Calculated properties

| Formula | Space group | Functional | Result |
|---|---|---|---|
| Nb2PtSe2S4 | C2/m | r²SCAN+rVV10 | layer height h from lowest to highest nucleus 4.00 Å; repeat distance per layer in the bulk 6.11 Å; shortest interlayer contact 3.47 Å |
| monoclinic CrTi2Te6 | C2/m, No. 12 | r²SCAN+rVV10 | layer height h from lowest to highest nucleus 3.45 Å; repeat distance per layer in the bulk 6.55 Å; shortest interlayer contact 3.86 Å |
| CrTiSe4 | P2/m | r²SCAN+rVV10 | layer height h from lowest to highest nucleus 3.11 Å; repeat distance per layer in the bulk 5.97 Å; shortest interlayer contact 3.57 Å |
| Li2TcBr6 | R-3 | r²SCAN+rVV10 | layer height h from lowest to highest nucleus 2.95 Å; relaxation strain of the exfoliated layer 0.0 %; repeat distance per layer in the bulk 6.11 Å; shortest interlayer contact 3.80 Å |
| rhombohedral Te2Se | R3m, No. 160 | r²SCAN+rVV10 | layer height h from lowest to highest nucleus 3.45 Å; relaxation strain of the exfoliated layer -0.2 %; repeat distance per layer in the bulk 6.49 Å; shortest interlayer contact 3.82 Å |
| monoclinic CuCd3Cl8 | C2/m, No. 12 | r²SCAN+rVV10 | layer height h from lowest to highest nucleus 2.95 Å; repeat distance per layer in the bulk 5.80 Å; shortest interlayer contact 3.58 Å |